Computed values

r2SCAN meta-GGA run on Pt6Y5 (Cmmm, orthorhombic) finished: mean Bader atomic volume of yttrium = 15.0 Å³, mean Bader atomic volume of platinum = 27.6 Å³
WC run on rock-salt AgCl finished: calculated direct band gap = 3.050 eV [experimental value: smallest direct gap 5.15 eV (single crystal, direct transition at zone centre)]
r2SCAN meta-GGA run on Ag6OsF12 (R-3) finished: EFG asymmetry (Ag) = 0.79
r2SCAN meta-GGA run on B1 InP finished: relative spread of the superconducting gap over the Fermi surface (r2SCAN, with any SOC correction) = 65 %, London magnetic penetration depth of the defect-free crystal (r2SCAN plus any SOC correction) = 46 nm, r2SCAN superconducting coherence length in the clean limit, including any spin-orbit correction = 37 nm, electron–phonon coupling constant times mean square phonon energy (r2SCAN, including any spin–orbit correction) = 314 meV², ω_log = 14.0 meV
DFT-LDA run on CoSe, substitutional Te on the Se site in a sheet, 1 in 18 (remark: doubtful: it includes the strain energy of another functional's geometry) finished: energy of substitution = 0.6 eV
GW (G0W0 from r²SCAN) run on SrBPO5 (P3121) finished: calculated bandgap energy = 8.9 eV
r²SCAN+U+rVV10 run on Ni(NO3)2·2H2O (P2_1/c, monoclinic) finished: net magnetization = 0.1 μ_B/atom
r2SCAN meta-GGA run on Ac4RhIr2 (C2/m) finished: ωp = 3.59 eV, rms electron group velocity at EF = 5.50 ×10⁵ m/s, ρ0 × λ = 21.7 ×10⁻¹⁶ Ω m², ωp,min = 3.26 eV, Drude plasma energy (maximum over directions) = 3.76 eV, electrical resistivity times electron mean free path (ρ·λ) for transport along the best axis = 19.8 ×10⁻¹⁶ Ω m²